DFT results

With PBEsol, we obtain for strontium oxide (SrO2) (C2/c) (at a pressure of 2.5 GPa) a frequency of the lowest Γ-point optical mode (negative values denote imaginary frequencies) of 110.5 1/cm, an average κL at 300 K of 4.185 W m-1 K-1 and a directionally averaged lattice thermal conductivity at 300 K without isotope scattering of 4.192 W m-1 K-1.
Calculations on iron oxide (Fe15O16) (P1) with r²SCAN+U yield an energy offset ΔE to the next same-spin valence band of 0.11 eV and a depth of the opposite-spin valence-band top below the VBM of 0.06 eV.
Calculations on the (1 0 0) face of barium strontium tungsten oxide (BaSrW2O8) (I-4m2) (3.9 Å thin film) with vdW-DF3-opt1 yield an E_vac − E_VBM of 7.24 eV.
With r2SCAN, we obtain for the (11-20) face of ruthenium thallium fluoride (RuTlF6) (R-3m) (3.9 Å thin film) a surface electron affinity of 6.32 eV.